{"compound": "Ba4CaNb3O12", "space_group": "Im-3m", "method": "DFT (r2SCAN)", "ΔHf [eV atom⁻¹]": -3.18}
{"compound": "MnFe2AlC", "space_group": "C2/m", "method": "DFT (r2SCAN)", "fractional change in magnetic moment per fractional change in volume": 1.15, "modulus of hydrostatic compression [GPa]": 145}
{"compound": "Cs3AgTe2O8", "space_group": "P-3m1", "method": "DFT (r2SCAN)", "ΔHf [eV atom⁻¹]": -1.27}
{"compound": "ordered TeIBr", "space_group": "P1", "method": "r2SCAN+rVV10 shifted to the HSE06 gap", "static refractive index n(0)": 2.97, "electronic dielectric constant": 8.80, "refractive index at 589 nm": 4.32, "zero-frequency electronic birefringence Δn(0)": 0.671, "double refraction for 589 nm light": 2.225, "direct optical absorption onset E_onset at 1 μm⁻¹ [eV]": 1.90}
{"compound": "TlBiTe2", "space_group": "R-3m", "system": "at 300 kelvin", "method": "r2SCAN+rVV10", "phonon thermal conductivity in the a direction inside one 100 nm grain [W/(m·K)]": 1.1, "κL along b in a single 100 nm grain [W/(m·K)]": 1.1, "lattice contribution to the thermal conductivity along c within one grain of size 100 nm [W/(m·K)]": 0.93}
{"compound": "lithium niobate-type MgTiO3", "system": "at 600 kelvin", "method": "DFT (r2SCAN)", "3rd-order/2nd-order force ratio in percent for thermal displacements with classical statistics": 21, "100 × τ_4ph⁻¹/τ_total⁻¹ for heat-carrying modes": 8, "coherences' conductivity κC as a percentage of total lattice thermal conductivity": 14}
{"compound": "K3LiMgMn2Zn7InP9", "space_group": "Cm", "method": "DFT (r2SCAN)", "density ρ [g/cc]": 3.70, "E_coh per atom [eV atom⁻¹]": 2.82}
{"compound": "orthorhombic BiSbSe3", "space_group": "Pnma", "system": "Sb vacancy", "method": "r2SCAN+rVV10 with HSE06 band edges", "remark": "further charges may be stable", "(+/3-) charge transition level above the VBM [eV]": 0.66, "(+/3-) charge transition level below the CBM [eV]": 0.68}
{"compound": "AcCdSbO", "space_group": "P4/nmm", "method": "DFT (r2SCAN)", "electron band mass [m0]": 0.23}
{"compound": "LaFe6Pt2TlSb24", "space_group": "R-3", "system": "temperature: 300", "method": "DFT (r2SCAN)", "lattice thermal conductivity along the c axis at 300 K (BTE, r2SCAN) [W/(m·K)]": 2.30}
{"compound": "tetragonal tungsten bronze Ba3ZrNb4O15", "method": "r2SCAN shifted to the HSE06 gap", "static refractive index n(0)": 2.14, "electronic dielectric constant": 4.60, "refractive index at 589 nm": 2.21, "zero-frequency electronic birefringence Δn(0)": 0.008, "double refraction for 589 nm light": 0.014, "Abbe number": 25}
{"compound": "Ba2CaMoO6(010) slab", "space_group": "C2/m", "system": "t_film = 8.8 Å", "method": "DFT-PBEsol", "γ_surf [J m⁻²]": 0.97}
{"compound": "Cs3LiPu2S6", "space_group": "C2/m", "method": "r2SCAN+rVV10", "valence band effective density of states Nv at 300 K [cm^-3]": 2.2e+20, "E(VB) − E(VB−1) in the spin channel of the valence-band maximum [eV]": 0.03, "energy offset to the valence-band maximum of the other spin channel [eV]": 0.72}
{"compound": "HgNpSnCl6", "space_group": "P312", "method": "r2SCAN+rVV10", "mean atoms-in-molecules (AIM) basin volume for Hg [Å3]": 44.3, "mean atoms-in-molecules (AIM) basin volume for Np [Å3]": 18.6, "mean atoms-in-molecules (AIM) basin volume for Sn [Å3]": 22.5, "mean atoms-in-molecules (AIM) basin volume for Cl [Å3]": 34.1}
{"compound": "Li2TlIO6", "space_group": "R3", "method": "DFT (r2SCAN)", "V/N [Å³ per atom]": 11.1}
{"compound": "Sr5Au2Zn", "space_group": "I4/mcm", "method": "DFT (r2SCAN)", "remark": "metallic, and in good metals electrons carry most of the heat", "bulk-to-shear modulus ratio": 2.14, "speed of sound (longitudinal) [km s⁻¹]": 2.85, "transverse wave speed cT [km s⁻¹]": 1.53, "average sound velocity [km s⁻¹]": 1.71, "Debye temperature [K]": 156, "minimum lattice thermal conductivity κ_min [W/(m·K)]": 0.31}
{"compound": "CaCo2Si2N", "space_group": "I4/mmm", "method": "DFT (LDA)", "frequency of the lowest Γ-point optical mode (negative values denote imaginary frequencies) [1/cm]": 148.6}
{"compound": "MoRu", "space_group": "Cmmm", "system": "99Ru Mössbauer parameters", "method": "DFT (r2SCAN)", "Ru Mössbauer isomer shift with respect to ruthenium metal [mm/s]": 0.04, "Ru Mössbauer quadrupole coupling constant e²qQ [mm/s]": 0.24, "main component Vzz of the EFG tensor at Ru [×10²¹ V/m²]": 3.10, "ruthenium electric field gradient (EFG) asymmetry parameter": 0.49}
{"compound": "Na2LiTlI4", "space_group": "Cmmm", "method": "DFT (r2SCAN)", "distance from thallium to the furthest atom in its first coordination sphere [Å]": 3.457}
{"compound": "Ti3In", "space_group": "Pm-3n", "method": "DFT (r2SCAN)", "remark": "the magnetic order is undecided", "highest magnetic moment on any atom [μB]": 0.63, "μ_0M_s [T]": 0.00, "abs(P(EF)) [%]": 0.00, "min(E_non-FM) − EFM [meV per magnetic atom]": -4}
{"compound": "Sn4SeTe3", "space_group": "R-3m", "method": "DFT-PBEsol", "frequency of the lowest Γ-point optical mode (negative values denote imaginary frequencies) [1/cm]": 30.42}
{"compound": "TiPH", "space_group": "F-43m", "method": "BLYP", "frequency of the lowest Γ-point optical mode (negative values denote imaginary frequencies) [1/cm]": -456.9}
{"compound": "FeNiAl2", "space_group": "P4/mmm", "method": "r2SCAN with spin–orbit coupling", "anisotropy constant K [MJ/m³]": 0.54, "E_MAE [meV per magnetic atom]": 0.16}
{"compound": "RbLiHg2F8", "space_group": "P-1", "method": "DFT (r2SCAN)", "me* at 12° from [110] [m0]": 8.8, "me* at 8° from [1−10] [m0]": 39}
{"compound": "TlCu3Co4O12", "space_group": "Im-3", "method": "r2SCAN+U", "density ρ [g/cc]": 7.63, "formation enthalpy with spin-orbit coupling [eV atom⁻¹]": -0.933}
{"compound": "Sr2GaNbO6", "space_group": "I4/m", "system": "Ga_{Sr} defect", "method": "r2SCAN with HSE06 band edges", "E_ZPL (hole capture, initial charge -1) [eV]": 2.78, "reorganisation energy λ for hole capture by a centre of charge -1 [eV]": 1.78, "average phonon energy for hole capture in charge state -1 [meV]": 26, "Huang–Rhys factor (lower bound) for hole capture in the -1 charge state": 68.1, "classical nonradiative hole-trapping barrier (defect charge -1 before capture) [eV]": 0.14, "vertical emission energy for radiative hole capture by the -1 state [eV]": 1.00}
{"compound": "ScInSe3", "space_group": "P2_1/m", "method": "DFT-PBEsol", "frequency of the lowest Γ-point optical mode (negative values denote imaginary frequencies) [1/cm]": 24.78}
{"compound": "YAgGe", "space_group": "P-62m", "method": "DFT (r2SCAN)", "density of states at the Fermi level [per eV per atom]": 0.10}
{"compound": "Zr2Au2In", "space_group": "P4/mbm", "method": "DFT (r2SCAN)", "unscreened Drude plasma energy [eV]": 3.44, "smallest eigenvalue of the unscreened plasma frequency tensor [eV]": 2.90, "lowest volume plasmon energy Ep [eV]": 13.49, "solar absorptance αs (opaque) [%]": 43, "luminous transmittance T_lum for a 10 nm thin film [%]": 20, "width of the hyperbolic frequency range [eV]": 0.00}
{"compound": "CdI2-type HfS2", "method": "r2SCAN with spin–orbit coupling", "remark": "The undoped crystal's own electrons and holes change the coefficient by 10 μV/K or more up to 10¹⁸ per cm³ at 900 K, and the second set's often at heavier doping and lower temperature too. Those values hang on the gap, and on giving electrons and holes the same relaxation time. r2SCAN usually makes a gap too narrow. HSE06 gives these bands a gap of 1.84 eV", "undoped thermopower S at 600 K with relaxation time inversely proportional to the DOS [μV/K]": 174, "undoped thermopower S at 900 K with relaxation time inversely proportional to the DOS [μV/K]": 154}
{"compound": "hexagonal tantalum disilicide (10-10)/monoclinic HgCdO2(100)", "method": "r2SCAN+rVV10", "closest atomic contact across the interface [Å]": 1.64, "interfacial dipole energy [eV]": -0.68}
{"compound": "TlSr2NdCu2O7", "space_group": "Pmm2", "method": "DFT (r2SCAN)", "remark": "4f levels left out", "convex hull distance ΔE_hull [meV per atom]": 0.0, "density ρ [g/cc]": 7.10, "total magnetic moment without the 4f contribution [μB per formula unit]": 0.00, "formation enthalpy with spin-orbit coupling [eV atom⁻¹]": -2.062}